Simulation summary

Formula & Space group & Theory & Result \\
\hline
Tl$_{2}$BrI & #123 & PBE & volume of the unit cell (4 atoms) 168.5 Å³ \\
Hf$_{2}$PSe$_{2}$ & #166 & LDA & volume of the unit cell (hexagonal axes) 307.0 Å³; number of formula units Z 3 \\
SrAcS$_{2}$ & #166 & r²SCAN & unit cell volume (hexagonal axes, Z = 3) 334.7 Å³ \\
silver indium telluride & #115 & r2SCAN+D4 & unit cell volume (Z = 1) 134.2 Å³ \\
Y2MnIr3 & R-3m & r²SCAN & unit cell volume (hexagonal axes) 319.5 Å³; number of formula units Z 3 \\
TaRu5Ga4 & P4/mmm & r²SCAN & volume of the unit cell 139.9 Å³; number of formula units Z 1 \\
Sb2S3 & P-3m1 & HSE06+D3 & unit-cell volume (5 atoms) 124.0 Å³ \\
MgZnO2 & I-42d & MACE-MPA-0 (machine-learned potential) & unit-cell volume 196.1 Å³; number of atoms in the cell 16 \\
GaInPSb & #25 & PBE & unit cell volume 112.5 Å³; number of formula units Z 1 \\
NbNi2Si2 & I4/mmm & BLYP & unit-cell volume 137.4 Å³; number of formula units Z 2 \\
Na3CuC4 & I-4m2 & r²SCAN & unit cell volume (16 atoms) 271.2 Å³; volume per atom 16.95 Å³ \\
GeSiN$_{2}$O & #8 & MACE-MPA-0+D3(BJ) (machine-learned potential) & cell volume V 256.8 Å³; number of atoms in the cell 20 \\
BaFeSi$_{2}$O$_{6}$ & #139 & r2SCAN+rVV10 & unit cell volume (Z = 4) 558.0 Å³ \\
Ti$_{7}$WCo$_{16}$Si$_{8}$ & #225 & r²SCAN & cell volume V (Z = 4) 1503 Å³; volume per atom 11.74 Å³ \\
C14 TiCr$_{2}$ & #194 & PET-OMat-S (machine-learned potential) & cell volume 160.7 Å³; number of atoms in the cell 12 \\
In$_{3}$PAs$_{2}$ & #119 & r²SCAN & volume of the unit cell 330.6 Å³; number of atoms in the cell 12 \\
LiFeO$_{6}$Cl & #149 & PBE0 & cell volume 86.47 Å³; number of atoms in the cell 9 \\
EuNb$_{2}$V$_{2}$O$_{11}$ & #166 & r²SCAN & cell volume (hexagonal axes) 708.0 Å³; number of formula units Z 3 \\
FeAl$_{4}$ & #15 & r²SCAN & cell volume V (Z = 12) 1019 Å³ \\
SnGe$_{3}$ & #115 & r²SCAN & cell volume 103.1 Å³; number of formula units Z 1; volume per atom 25.78 Å³ \\
CsPaF$_{6}$ & #148 & r²SCAN & unit cell volume (hexagonal axes) 463.7 Å³; number of atoms in the cell 24 \\
Zr$_{4}$ZnAlC$_{2}$ & #187 & PBE & cell volume 138.7 Å³; number of formula units Z 1 \\
Ti3C2Sn MAX phase & P63/mmc & PET-OMAD-S (machine-learned potential) & cell volume V 155.9 Å³; number of formula units Z 2 \\
ZnSiCS & P3m1 & LDA & conventional cell volume (4 atoms) 53.89 Å³; volume per atom 13.47 Å³ \\
BIn$_{3}$N$_{3}$P & #38 & r2SCAN+rVV10 & unit cell volume 235.1 Å³; number of atoms in the cell 16 \\
LiLa(CO$_{3}$)$_{2}$ & #15 & r²SCAN & cell volume (Z = 4) 452.8 Å³ \\
Zr$_{2}$Ti$_{2}$S$_{7}$Se & #8 & PBEsol & volume of the conventional unit cell (24 atoms) 503.4 Å³ \\
GePb$_{2}$Si$_{2}$C$_{4}$Sn & #1 & r2SCANh & unit cell volume 160.3 Å³; number of formula units Z 1 \\
KLiO & Cmce & optB86b-vdW & unit cell volume 350.2 Å³; number of formula units Z 8 \\
SnPtO$_{4}$ & #43 & r²SCAN & conventional cell volume (48 atoms) 554.3 Å³ \\
InCu & #194 & LDA & unit cell volume 71.39 Å³; number of atoms in the cell 4 \\
Y$_{3}$PtAl$_{3}$Si$_{2}$ & #189 & PET-OMAD-S (machine-learned potential) & cell volume V (Z = 1) 170.5 Å³; volume per atom 18.94 Å³ \\